Formula	Space group	Case	expt.	Method	Result
V6RhAs	Pm-3	-	-	r²SCAN	number of electrons in occupied 4p states per As atom 3.8; As 4p-band center vs. EF (occupied states) -5.13 eV
LuIr3B2	P6/mmm	-	-	r²SCAN	bulk modulus B0 271 GPa
AgSeF6	Fm-3m	-	-	PET-MAD-S 1.6 (machine-learned potential)	formation energy per atom -1.54 eV/atom
CsRb2MgCl5	Immm	-	-	r²SCAN+rVV10	calculated smallest direct band-gap energy Eg,dir 5.29 eV
NaCl-type tin(II) selenide	-	conduction electrons	-	HSE06 + spin-orbit coupling	Seebeck coefficient (1e+18 cm⁻³ doping, 600 K) -50 μV K⁻¹; Seebeck coefficient (1e+19 cm⁻³ doping, 600 K) -149 μV K⁻¹; Seebeck coefficient (1e+20 cm⁻³ doping, 600 K) -149 μV K⁻¹; Seebeck coefficient (1e+21 cm⁻³ doping, 600 K) -52 μV K⁻¹
Sc2AlB2	Cmmm	-	-	r²SCAN	magnetic moment 0.00 μ_B/atom
WO3	P4/nmm	-	WO3 (phase not stated): band gap 2.6 eV (direct)	DD-r²SCANH	calculated widest band gap in the vicinity of the Fermi level 2.095 eV; calculated highest occupied to lowest unoccupied eigenvalue gap 2.095 eV
MgCoNi14	Amm2	-	-	r²SCAN	EFG Vzz (Mg) 0.09 ×10²¹ V/m²; EFG asymmetry (Mg) 0.33; modulus of the magnesium nuclear quadrupole coupling e²Qq/h 0.454 MHz; highest Mg NQR frequency 0.133 MHz; EFG Vzz (Co) -3.27 ×10²¹ V/m²; EFG asymmetry (Co) 0.41
bixbyite indium sesquioxide	-	Va_In–Mg_In	-	PBE0	pairing energy for Mg_In′ + Va_In^× ⇌ (Mg_In-Va_In)′ (> 0 is attractive) 0.39 eV; pairing energy for Mg_In′ + Va_In′′ ⇌ (Mg_In-Va_In)′′′ (> 0 is attractive) -0.23 eV
TiFe6Ge6	P6/mmm	-	-	r²SCAN	modulus of elasticity in shear 89 GPa; elastic modulus (E) 222 GPa
CuAsS2	R-3	-	-	r²SCAN	modulus of the arsenic nuclear quadrupole coupling e²Qq/h 144 MHz; highest As NQR frequency 73.4 MHz
SrPbO2	P-3m1	-	-	MACE-MPA-0 (machine-learned potential)	formation energy per atom -1.92 eV/atom
Y2Rh6BC	Fm-3m	-	-	r²SCAN	Re εr at 633 nm wavelength 11; imaginary part of the dielectric constant at a wavelength of 633 nm 25
Au2SnSb	R-3m	(11-20) plane strained biaxially by +0.75%	-	r²SCAN+rVV10	density of states N(E) averaged over approximately EF ± 0.2 eV 0.441 states/eV per atom; average band velocity magnitude at EF 10.41 10⁵ m/s; ΔE vs. the undeformed cell 0.800 meV atom⁻¹; mean in-plane normal stress in the tension-positive convention 0.721 GPa
Fe-langasite Sr3Fe3SbSi2O14	-	-	-	r²SCAN+U	mean local plus induced spin moment per Fe atom 5 Bohr magnetons
Bi2NiF8	C2/m	-	-	r²SCAN+U+rVV10	electron effective mass along the b axis 10 m_e